DFT results

Compound & Space group & Theory & Remark & Total magnetic moment per formula unit [μB] \\
\hline
Hf$_{4}$CrC$_{2}$N$_{3}$ & I4mm & AM05 & not the ground state & 2.02 \\
GaMo3Se3 & P-3 & r2SCAN+rVV10 & - & 0.00 \\
Ag2InSbO6 & Pc & r2SCAN+rVV10 & - & 0.00 \\
BiNOF$_{6}$ & Pa$\bar{3}$ & r2SCAN+rVV10 & - & 0.00 \\
PuBr$_{3}$ & Cmcm & rVV10 & another spin order may be lower & 5.0 \\
LaB$_{2}$C & R$\bar{3}$m & DFT (r2SCAN) & - & 0.00 \\
Ti$_{4}$C & R3m & DFT (r2SCAN) & - & 0.00 \\
Mg$_{5}$CdS$_{6}$ & P31m & r2SCANh & - & 0.00 \\
Ni3SeO5 & R3 & r2SCAN+rVV10 & doubtful: the run may have ended in a false, metastable or unconverged electronic or spin state; another spin order may be lower & 2.00 \\
PtHfTeSe$_{6}$ & P1 & r2SCAN+rVV10 & - & 0.00 \\
Sr$_{6}$LaCuNi$_{4}$Te$_{4}$O$_{24}$ & P$\bar{1}$ & r2SCAN+U & - & 0.00 \\
L12 CrPt3 & Pm-3m & DFT (LDA) & - & 2.59 \\
La$_{5}$CuGe$_{3}$ & P6$_{3}$/mcm & DFT (r2SCAN) & - & 1.78 \\
Zn$_{24}$Be$_{3}$S$_{26}$ & Cm & DFT (r2SCAN) & - & 0.00 \\
Eu$_{2}$AgAuAs$_{2}$ & P$\bar{6}$m2 & MS-PBEl & another spin order may be lower & 13.99 \\
Co$_{4}$Ni$_{3}$Pt & R$\bar{3}$m & DFT (r2SCAN) & - & 9.94 \\
Mn$_{3}$O$_{2}$F$_{4}$ & Pmn2$_{1}$ & DFT (LDA) & - & 13.00 \\
NaCaMn$_{2}$O$_{5}$ & Pmc2$_{1}$ & DFT (r2SCAN) & - & 1.00 \\
Sc$_{4}$SiS$_{2}$ & Cmcm & DFT (r2SCAN) & - & 0.00 \\
Y$_{5}$Ag$_{2}$Bi & I4/mcm & DFT (r2SCAN) & - & 0.00 \\
Fe3Sn & Fm-3m & r2SCAN+rVV10 & - & 7.22 \\
Zr$_{4}$NbN$_{5}$ & I4/mmm & DFT (r2SCAN) & - & 0.00 \\
ZnTiN$_{2}$ & Pmc2$_{1}$ & r2SCAN+rVV10 & - & 0.00 \\
Li$_{3}$Ag & Fm$\bar{3}$m & DFT (r2SCAN) & - & 0.00 \\